Calculated properties

Q: What does r²SCAN give for rhombohedral Be<sub>4</sub>Co<sub>3</sub>S<sub>7</sub> (space group R3m)?
A: The unit cell volume (hexagonal axes, 42 atoms) is 666.1 Å³.

Task: estimate the GGA-PBE result for rhombohedral GaBP<sub>2</sub> (space group R3m).
Answer: unit cell volume (hexagonal axes) 193.2 Å³, number of atoms in the cell 12 and volume per atom 16.10 Å³

Task: estimate the r2SCAN+rVV10 result for trigonal BeSe (space group P-3m1).
Answer: unit cell volume (4 atoms) 73.95 Å³

Q: What does HSE give for rhombohedral Sb?
A: The unit cell volume (hexagonal axes, 6 atoms) is 186.9 Å³.

Q: What does r2SCAN+rVV10 give for stannite Cu2CdSnS4 (space group I-42m)?
A: The unit cell volume is 334.6 Å³, the number of atoms in the cell is 16 and the volume per atom is 20.91 Å³.

Q: What does r²SCAN give for tavorite LiFe(PO<sub>4</sub>)F?
A: The unit cell volume is 173.6 Å³ and the number of atoms in the cell is 16.

Q: What does GGA-PBEsol give for ZrNb4N5 (space group Immm)?
A: The unit cell volume (Z = 2) is 215.2 Å³ and the volume per atom is 10.76 Å³.

Q: What does vdW-DF3-opt2 give for cubic ScAlRu<sub>2</sub> (space group Fm-3m)?
A: The unit cell volume is 235.3 Å³ and the number of atoms in the cell is 16.